Computed values

tetragonal Ru2MnTa (space group No. 123) | GGA-PBEsol | volume: 14 Å³/atom
anatase HfO2 | DFT-LDA | calculated energy band gap: 4.2 eV; vs measured: HfO2 (monoclinic, P21/c): band gap 5.8 eV
monoclinic Co2LiO4 (space group No. 10) | r2SCAN+U | 44 component of the elastic stiffness tensor in Voigt notation: 28.1 GPa | 55 component of the elastic stiffness tensor in Voigt notation: 26.5 GPa | 66 component of the elastic stiffness tensor in Voigt notation: 126 GPa | 15 component of the elastic stiffness tensor in Voigt notation: 7.5 GPa | 25 component of the elastic stiffness tensor in Voigt notation: -7.3 GPa | 35 component of the elastic stiffness tensor in Voigt notation: 8.3 GPa
orthorhombic LiNaRb2Te2 (space group No. 72) | r2SCAN+rVV10 | modulus of the sodium nuclear quadrupole coupling e²Qq/h: 1.13 MHz | max. NQR freq. (Na): 0.610 MHz | electric field gradient (EFG) V_zz at lithium nuclei: -0.025 ×10²¹ V/m² | Li-site field-gradient asymmetry parameter: 0.83 | modulus of the lithium nuclear quadrupole coupling e²Qq/h: 0.024 MHz | max. NQR freq. (Li): 0.013 MHz
tetragonal MnMg4S5 (space group No. 82) | HSE | calculated smallest direct gap: 4.05 eV
cubic GaCo3 (space group No. 225) | optB86b-vdW (remark: doubtful: the run may have ended in a false, metastable or unconverged electronic or spin state) | lowest zone-centre optic mode frequency (negative when imaginary): 159.9 cm^-1
rhombohedral Mg9Si5 (space group No. 155) | r²SCAN | avg. Bader charge (Mg): 1.55 e | avg. Bader charge (Si): -2.79 e
Cs2Y2US6 (space group C2/m) | r2SCAN+rVV10 | electric field gradient (EFG) V_zz at cesium nuclei: -13.2 ×10²¹ V/m² | Cs-site field-gradient asymmetry parameter: 0.04 | modulus of the cesium nuclear quadrupole coupling e²Qq/h: 1.10 MHz | max. NQR freq. (Cs): 0.235 MHz | electric field gradient (EFG) V_zz at yttrium nuclei: 2.67 ×10²¹ V/m² | Y-site field-gradient asymmetry parameter: 0.10